We ran HSE06+D3 on Cu2CdSiS4 (space group Pmn2_1, No. 31) and found that its total magnetic moment is 0.00 μB/formula unit.